At the r2SCAN+D4+SOC level, Cu₂NaPSe₄ (space group I4̄2m) shows a unit-cell volume (16 atoms) of 352.2 Å³. According to LDA, indium antimonide has a conventional cell volume of 272.0 Å³, a number of atoms in the cell of 8 and a volume per atom of 34.00 Å³. At the r2SCAN level, Br₃IRb₄ (space group Cmmm) shows a cell volume V of 700.7 Å³ and a number of formula units Z of 2. At the PBEsol level, BaLiN (space group Pnma) (remark: doubtful: two programs disagree under PBEsol) shows a unit cell volume (Z = 4) of 216.2 Å³ and a volume per atom of 18.02 Å³. At the PBEsol level, Pb₂SeTe (space group R3̄m) shows a unit cell volume (hexagonal axes) of 739.5 Å³, a number of formula units Z of 6 and a volume per atom of 30.81 Å³. According to r2SCAN+U, β-sodium manganese dioxide has a unit-cell volume (Z = 2) of 86.24 Å³ and a volume per atom of 10.78 Å³. According to r2SCAN, As₂FeZr₆ (space group P6̄2m) has a cell volume (Z = 1) of 176.2 Å³. According to r2SCAN+rVV10, scheelite-type lead tungstate has a volume of the unit cell (24 atoms) of 354.7 Å³. According to r2SCAN+rVV10, GaGe₂Sn₂ (space group I4̄) has a unit cell volume of 545.0 Å³ and a number of atoms in the cell of 20. At the r2SCAN level, C₃FeTh₄ (space group Amm2) shows a unit cell volume of 310.9 Å³ and a number of formula units Z of 2. According to SevenNet-l3i5 (machine-learned potential), Ni3CdN (space group Pm-3m) has a conventional cell volume of 57.13 Å³ and a number of atoms in the cell of 5. At the LDA level, Cs₂F₆Th (space group P6̄2m) shows a unit cell volume of 161.0 Å³ and a number of atoms in the cell of 9. According to r2SCAN, GeHf₂₄O₆₄Si₇ (space group P4̄2m) has a volume of the conventional unit cell of 1013 Å³ and a number of atoms in the cell of 96. At the r2SCAN+rVV10 level, AgMg₂S₄Sc (space group Cmmm) shows a unit cell volume of 294.4 Å³ and a number of atoms in the cell of 16. At the MACE-MPA-0 (machine-learned potential) level, Ba4ZnO5 (space group I4) shows a cell volume V (20 atoms) of 399.7 Å³. According to SevenNet-0 (machine-learned potential), Ag₂GeS₃ (space group Cc) has a volume of the unit cell of 550.3 Å³ and a number of atoms in the cell of 24. At the PBEsol level, PtSe₄Y₅ (space group I4/mmm) shows a conventional cell volume of 465.5 Å³ and a number of atoms in the cell of 20. According to BEEF-vdW, Sn₂V (space group I4/mcm) has a unit cell volume of 248.3 Å³ and a number of formula units Z of 4. According to r2SCAN, CuMgSe₃ (space group C2/c) has a unit-cell volume (40 atoms) of 915.6 Å³. At the PBEsol level, LaLiO₈Te₂ (space group I4̄) shows a unit cell volume of 320.1 Å³ and a number of atoms in the cell of 24. At the MS1 level, BaN₂Sn (space group P4/nmm) shows a volume of the conventional unit cell (8 atoms) of 144.0 Å³. At the r2SCAN level, Ca₂O₄V (space group I4/mmm) shows a unit cell volume (14 atoms) of 165.6 Å³. According to LDA+U, BiO₄Y (space group I4₁/amd) has a unit cell volume (Z = 4) of 364.5 Å³. According to r2SCAN, lithium magnesium phosphate (space group Pnma) has a unit cell volume of 278.9 Å³ and a number of atoms in the cell of 28. At the r2SCAN level, BrCl₂K (space group R3̄m) shows a cell volume (hexagonal axes) of 482.6 Å³ and a number of formula units Z of 3. At the r2SCAN level, Co₂Ga₁₀HTi₂ (space group I4mm) shows a unit cell volume (Z = 2) of 423.9 Å³ and a volume per atom of 14.13 Å³. According to r2SCAN, HfN₈Zr₅ (space group Cm) has a unit cell volume (28 atoms) of 341.3 Å³. According to LDA, InNTi₃ (space group Pm3̄m) has a conventional cell volume of 69.72 Å³, a number of atoms in the cell of 5 and a volume per atom of 13.94 Å³. According to HSE06, Ag₂GeHgS₃Se (space group Cm) has a conventional cell volume (16 atoms) of 386.0 Å³. At the r2SCAN level, AsGa₄InSb₄ (space group R3m) shows a cell volume V (hexagonal axes) of 865.8 Å³, a number of formula units Z of 3 and a volume per atom of 28.86 Å³. According to optB88-vdW, silicon monotelluride (space group Cmc2₁) has a volume of the unit cell of 237.0 Å³ and a number of atoms in the cell of 8. At the r2SCAN level, H₄RhZr₂ (space group I4/mcm) shows a volume of the unit cell (28 atoms) of 260.4 Å³.